{"compound": "AgLaZnIn2", "space_group": "I4mm, No. 107", "method": "AM05", "unit-cell volume [Å³]": 228.5, "number of atoms in the cell": 10}
{"compound": "TiV4Mo", "space_group": "F-43m", "method": "HSE06", "unit-cell volume (Z = 4) [Å³]": 338.3, "volume per atom [Å³]": 14.10}
{"compound": "FeIrO4", "space_group": "I41md", "method": "MACE-MPA-0 (machine-learned potential)", "unit-cell volume (24 atoms) [Å³]": 263.2, "volume per atom [Å³]": 10.97}
{"compound": "ZnHgTe2", "space_group": "P3m1, No. 156", "method": "PBEsol", "unit-cell volume [Å³]": 124.8, "number of atoms in the cell": 4}
{"compound": "Mg2Zn3O5", "space_group": "Cm", "method": "PBEsol", "unit-cell volume [Å³]": 237.1, "number of atoms in the cell": 20}
{"compound": "La6Al3GaGe2", "space_group": "C2, No. 5", "method": "r2SCAN", "unit-cell volume [Å³]": 680.1, "number of formula units Z": 2, "volume per atom [Å³]": 28.34}
{"compound": "Zr2NiIn", "space_group": "P4/mmm, No. 123", "method": "HISS", "unit-cell volume (Z = 1) [Å³]": 75.55, "volume per atom [Å³]": 18.89}
{"compound": "Zr(SeO3)2 (zirconium selenite)", "space_group": "P21/c, No. 14", "method": "r²SCAN+rVV10", "unit-cell volume (Z = 2) [Å³]": 277.7, "volume per atom [Å³]": 15.43}
{"compound": "C18H20O8P2Pb", "space_group": "C2, No. 5", "method": "r²SCAN+rVV10", "unit-cell volume (98 atoms) [Å³]": 949.6, "volume per atom [Å³]": 9.690}
{"compound": "Ga2Mg5Bi", "space_group": "I4/mmm, No. 139", "method": "PBEsol", "unit-cell volume (Z = 2) [Å³]": 342.2}
{"compound": "Sn4TeS7", "space_group": "P3m1, No. 156", "method": "r²SCAN+D3(BJ)", "unit-cell volume [Å³]": 293.8, "number of atoms in the cell": 12}
{"compound": "Ru7Rh2", "space_group": "P-31m, No. 162", "method": "r2SCAN", "unit-cell volume [Å³]": 122.2, "number of formula units Z": 1, "volume per atom [Å³]": 13.58}
{"compound": "KFe4Pa3O12", "space_group": "Amm2, No. 38", "method": "r²SCAN+U", "unit-cell volume (Z = 2) [Å³]": 584.8}
{"compound": "FeCoPtNi", "space_group": "P4/mmm, No. 123", "method": "PET-OMat-S (machine-learned potential)", "unit-cell volume (8 atoms) [Å³]": 99.12}
{"compound": "Be3PdTe4", "space_group": "P-4m2, No. 115", "method": "r²SCAN+rVV10", "unit-cell volume (16 atoms) [Å³]": 374.6}
{"compound": "Co8Fe4SnSi3", "space_group": "Pm-3m", "method": "r2SCAN", "unit-cell volume [Å³]": 184.8, "number of atoms in the cell": 16}
{"compound": "cubic gallium arsenide", "method": "PET-OMat-S+D3(BJ) (machine-learned potential)", "unit-cell volume [Å³]": 183.7, "number of formula units Z": 4}
{"compound": "Ag16Cd8RuSi7Se24S8", "space_group": "Cm, No. 8", "method": "HSEsol", "unit-cell volume [Å³]": 3078, "number of atoms in the cell": 128}
{"compound": "La(CN2)F", "space_group": "Cmcm", "method": "r2SCAN", "unit-cell volume [Å³]": 265.4, "number of formula units Z": 4}
{"compound": "Ag3As (silver arsenide)", "space_group": "Pmm2, No. 25", "method": "PBEsol", "unit-cell volume (4 atoms) [Å³]": 68.48}
{"compound": "Cu2SiSe3", "space_group": "Imm2, No. 44", "method": "PET-OMat-S (machine-learned potential)", "unit-cell volume (12 atoms) [Å³]": 256.1}
{"compound": "Na2HPS4", "space_group": "Cm, No. 8", "method": "HSE06", "unit-cell volume (16 atoms) [Å³]": 378.4}
{"compound": "PbCdS2", "space_group": "P3m1, No. 156", "method": "PBEsol", "unit-cell volume (4 atoms) [Å³]": 116.5}
{"compound": "WCuAl2", "space_group": "I4/mmm, No. 139", "method": "LDA", "unit-cell volume (8 atoms) [Å³]": 110.4}
{"compound": "zinc-blende MgSe", "space_group": "F-43m", "method": "PBEsol+D3", "unit-cell volume [Å³]": 207.6, "number of atoms in the cell": 8}
{"compound": "Sn3MnO", "space_group": "Pm-3m, No. 221", "method": "r2SCAN", "unit-cell volume (5 atoms) [Å³]": 105.0}
{"compound": "ZrRhNiIn", "space_group": "F-43m, No. 216", "method": "MACE-MPA-0 (machine-learned potential)", "unit-cell volume (Z = 4) [Å³]": 269.4, "volume per atom [Å³]": 16.84}
{"compound": "HfNi2Si2", "space_group": "I4/mmm, No. 139", "method": "r2SCAN", "unit-cell volume (10 atoms) [Å³]": 133.5, "volume per atom [Å³]": 13.35}
{"compound": "BeCd5Te6", "space_group": "P3m1", "method": "PET-OMat-S (machine-learned potential)", "unit-cell volume [Å³]": 408.7, "number of formula units Z": 1, "volume per atom [Å³]": 34.05}
{"compound": "(H3O)Sc(H5O2)F5·2H2O", "space_group": "Pc", "method": "r²SCAN+rVV10", "unit-cell volume [Å³]": 408.9, "number of atoms in the cell": 46}
{"compound": "Zr2Ni9In", "space_group": "P4/mmm", "method": "r2SCAN", "unit-cell volume (12 atoms) [Å³]": 152.8, "volume per atom [Å³]": 12.73}
{"compound": "CoNi5", "space_group": "P2/m, No. 10", "method": "MEAM (force field)", "unit-cell volume [Å³]": 65.79, "number of formula units Z": 1}